HSE06 predicts that Cu2 Ge1 O4 (Fddd, #70) (+1% biaxial strain in the (110) plane) has a strain normal to the (110) plane of -0.756 %.